{"compound": "CoPTe", "space_group": "Pca21", "method": "r2SCAN", "cell volume V (Z = 4) [Å³]": 199.8, "volume per atom [Å³]": 16.65}
{"compound": "SmLuO3", "space_group": "P63cm", "method": "r2SCAN", "cell volume V (30 atoms) [Å³]": 451.8}
{"compound": "ErZn2Si2", "space_group": "I4/mmm", "method": "r2SCAN", "cell volume V (Z = 2) [Å³]": 170.5, "volume per atom [Å³]": 17.05}
{"compound": "hcp hafnium", "space_group": "P63/mmc", "method": "r2SCAN", "cell volume V [Å³]": 44.44, "number of atoms in the cell": 2}
{"compound": "purple plague (AuAl2)", "method": "PBEsol", "cell volume V (12 atoms) [Å³]": 217.3}
{"compound": "ZnC5", "space_group": "P-3m1", "method": "r2SCAN+rVV10", "cell volume V (Z = 2) [Å³]": 120.6}
{"compound": "TiSnSe4", "space_group": "P2/m", "method": "r2SCAN+D3(BJ)", "cell volume V [Å³]": 145.3, "number of atoms in the cell": 6}
{"compound": "In2AsSb", "space_group": "P3m1", "method": "HSE06", "cell volume V [Å³]": 127.0, "number of formula units Z": 1}
{"compound": "Li2VO2", "space_group": "P-3m1", "method": "r2SCAN+U", "cell volume V (5 atoms) [Å³]": 43.65}
{"compound": "TaNi", "space_group": "Pm-3m", "method": "EAM (force field)", "cell volume V [Å³]": 27.84, "number of formula units Z": 1}
{"compound": "KBiSe2", "space_group": "R3m", "method": "r2SCAN", "cell volume V (hexagonal axes) [Å³]": 369.5, "number of formula units Z": 3}
{"compound": "phosphorus trifluoride (PF3)", "space_group": "Ama2", "method": "HSE06+D3", "cell volume V (16 atoms) [Å³]": 291.5, "volume per atom [Å³]": 18.22}
{"compound": "Co2Pd2Ni3", "space_group": "Imm2", "method": "PBEsol", "cell volume V [Å³]": 164.2, "number of formula units Z": 2}
{"compound": "ordered Ga0.5Al0.5P", "space_group": "I-42d", "method": "vdW-DF3-opt1", "cell volume V (16 atoms) [Å³]": 326.5, "volume per atom [Å³]": 20.40}
{"compound": "BaCa2Ti2O7", "space_group": "I4/mmm", "method": "r2SCAN", "cell volume V (24 atoms) [Å³]": 303.1}
{"compound": "ZrTaCu2", "space_group": "P4mm", "method": "PBE", "cell volume V (12 atoms) [Å³]": 194.2}
{"compound": "HfZrSe6", "space_group": "P-1", "method": "r2SCAN+rVV10", "cell volume V [Å³]": 381.5, "number of formula units Z": 2}
{"compound": "lanthanum indate (LaInO3)", "space_group": "P63/mmc", "method": "PBEsol", "cell volume V [Å³]": 154.7, "number of atoms in the cell": 10}
{"compound": "ordered Sn0.5Ge0.5O2", "space_group": "R-3m", "method": "rigid-ion Morse (force field)", "cell volume V (hexagonal axes, 36 atoms) [Å³]": 888.2}
{"compound": "Sr2MgAs2", "space_group": "Cmc21", "method": "r2SCAN+rVV10", "cell volume V [Å³]": 569.6, "number of atoms in the cell": 20}
{"compound": "Cd2STe", "space_group": "P3m1", "method": "Stillinger-Weber (force field)", "cell volume V [Å³]": 116.5, "number of formula units Z": 1, "volume per atom [Å³]": 29.13}
{"compound": "MnIr2Al", "space_group": "P4/mmm", "method": "LDA", "cell volume V (4 atoms) [Å³]": 52.41}
{"compound": "ZrMn6Si6", "space_group": "P6/mmm", "method": "r2SCAN", "cell volume V [Å³]": 168.7, "number of atoms in the cell": 13}
{"compound": "ScInAlN3", "space_group": "Imm2", "method": "PBE", "cell volume V [Å³]": 133.2, "number of formula units Z": 2}